[PBEsol+DMFT at 600 K with a fixed double counting, paramagnetic] CaCo2Zn3 [P6/mmm], double counting: fixed, kelvin: 600: DMFT bandgap E_g in the PM phase = 0.0 eV, ratio of the DMFT effective mass to the band mass = 2.2, Sommerfeld parameter γ per f.u. in dynamical mean-field theory (DMFT) = 49.0 mJ/(mol K²), largest long-lived local moment along one axis in paramagnetic DMFT = 0.5 μB, maximum root-mean-square z component of the instantaneous local moment in DMFT = 1.38 μB
[r2SCAN+rVV10] KBiS2 [C2/c]: m_e* = 0.42 m_0